Fe2CoAl in Immm, No. 71 / DFT-r2SCAN / D_calc 6.94 g/cm3 / formation energy with respect to competing phases 51 meV/atom / crystal binding energy relative to isolated atoms 4.65 eV/atom / total DOS at the Fermi energy 0.57 per eV per atom
Pd3Se2 in C2/c, No. 15 / DFT-r2SCAN (remark: elastically unstable) / D_calc 9.05 g/cm3